Calculated properties

formula, symmetry, method, remark, energy release (−ΔE) on reactive uptake of H2 [eV per molecule]
Zr3Te2, I4/mmm, r²SCAN, the crystal is unstable, 2.11